Q: What does r²SCAN, from the Fermi surface give for B3Li6Sb [C2/m, no. 12]?
A: The mean plasma frequency is 4.16 eV.

Task: estimate the spin-polarised G0W0@HSE06 (with PBE+U's spin-orbit coupling added) result for FeCrO3 [R-3].
Answer: exchange splitting of the conduction band minimum from G0W0 on top of HSE06 including spin-orbit coupling 2.12 eV, QP band gap E_g (G0W0/HSE06, with SOC) 3.11 eV and onset of unoccupied d states measured from E_C (G0W0+SOC, HSE06 starting point) 0.00 eV

Q: What does r²SCAN give for Na4BeAs2 [R-3m]?
A: The density is 2.38 g/cm³, the signed distance to the hull of all other phases (positive above) is 15 meV/atom and the cohesive energy (E_coh) is 2.51 eV atom⁻¹.

Q: What does PBE give for B4FeNd2Os3 [C2, no. 5] (without spin polarization)?
A: The density is 10.84 g/cm³ and the density of states at the Fermi level is 0.49 per eV per atom.

Q: What does G0W0@r²SCAN give for F6LaRb3 [P2_1/c, no. 14]?
A: The minimum over k of E_c(k) − E_v(k) in r2SCAN-based G0W0 is 10.02 eV and the difference between the direct and fundamental band gaps (G0W0 from r2SCAN) is 0.00 eV.

Task: estimate the r²SCAN result for TaW3 [Pm-3m].
Answer: lowest zone-center optical phonon frequency (negative if imaginary) 94.41 cm-1

Q: What does r²SCAN give for Ba2Pt2Sr [R-3, no. 148]?
A: The density is 7.63 g/cm³, the signed distance to the hull of all other phases (positive above) is 6 meV/atom, the cohesive energy (E_coh) is 4.23 eV atom⁻¹ and the density of states at the Fermi level is 0.44 per eV per atom.

Q: What does r²SCAN give for MgOsO4 [I41md]?
A: The volume per atom is 10.7 Å³/atom.

Q: What does r²SCAN give for Rh2BiSb [P-6m2]?
A: The formation energy per atom is -0.34 eV atom⁻¹.

Task: estimate the r²SCAN result for Cu2Sc [I4/mmm, no. 139] (remark: doubtful: it includes the strain energy of another functional's geometry).
Answer: formation energy per atom -0.25 eV atom⁻¹

Task: estimate the r²SCAN+U result for gamma-Fe2O4Si.
Answer: density 4.82 g/cm³
When Fe2O4Si (Fd-3m) is measured, the density is 4.85 g/cm³ (spinel).

Q: What does PBE give for LaNi2Si2 [I4/mmm, no. 139]?
A: The volume per atom is 16.5 Å³/atom.